Calculated properties

compound  space group  theory  remark  result
ReLi₂Na₃O₆  C2  PBEsol  -  cell volume V 258.2 Å³; number of atoms in the cell 24
MgBaSi  P4/nmm  r²SCAN  -  unit cell volume 169.9 Å³; number of formula units Z 2
Li2Ag4S3  P-3m1  LDA  -  cell volume V (9 atoms) 150.7 Å³; volume per atom 16.75 Å³
MnTiCa₂O₆  P4/mmm  LDA  not the ground state  cell volume 105.1 Å³; number of atoms in the cell 10
Hf₂SrCaO₆  P4/mmm  MACE-MPA-0 (machine-learned potential)  -  unit cell volume 140.0 Å³; number of formula units Z 1
BiTaHf  P4/nmm  r²SCAN  -  cell volume (6 atoms) 146.4 Å³; volume per atom 24.40 Å³
Ti4AgZn  P4/mmm  SCAN+rVV10  -  unit cell volume (6 atoms) 97.83 Å³
EuHfAs₂O₈  C2  r²SCAN  -  cell volume (24 atoms) 352.3 Å³
Bi2CoO5  Pmc21  r²SCAN+U+rVV10  -  volume of the conventional unit cell (Z = 4) 422.1 Å³; volume per atom 13.19 Å³
tetragonal ZrSrO₃  I4/mcm  MS-B86bl  -  conventional cell volume 285.0 Å³; number of atoms in the cell 20; volume per atom 14.25 Å³
AlTiInP₃  P3m1  PBEsol  -  cell volume V (6 atoms) 134.1 Å³
La2ScTe  Cmme  r²SCAN  -  unit cell volume 1087 Å³; number of atoms in the cell 32
Bi₅SbS₆  P3m1  PBE+D3(BJ)  -  volume of the unit cell (12 atoms) 317.1 Å³
CuBaCl₃  Cmcm  r²SCAN+rVV10  -  unit-cell volume (20 atoms) 502.8 Å³
ε-GaTe  -  LDA  -  unit cell volume (8 atoms) 229.2 Å³; volume per atom 28.66 Å³
Sb2S3  P21/m  HSE06+D3  -  volume of the unit cell 251.6 Å³; number of formula units Z 2; volume per atom 25.16 Å³
Sr₂N₂Se  I4₁/amd  r²SCAN  -  unit cell volume (40 atoms) 856.8 Å³; volume per atom 21.42 Å³
NiCu₃O₄  P-1  r²SCAN+U  -  conventional cell volume (Z = 5) 393.2 Å³
MnLiAs₂O₇  C2  PBE+U  -  unit cell volume 271.3 Å³; number of formula units Z 2
Sb₂Te₅O₁₆F₈  P2₁/c  HSE06+D3  -  cell volume V (62 atoms) 748.3 Å³
Ni2WO4(O2)  Pc  r²SCAN+U  -  volume of the unit cell (Z = 4) 370.1 Å³
TlNb₈  I4/mmm  r²SCAN+SOC  -  unit-cell volume (Z = 2) 333.8 Å³
Na3Ag2Te2I  R-3m  r²SCAN+rVV10  -  volume of the unit cell (hexagonal axes) 666.5 Å³; number of atoms in the cell 24
Ti₄BaO₉  Pmmn  r²SCAN+U  -  unit cell volume (Z = 2) 350.3 Å³; volume per atom 12.51 Å³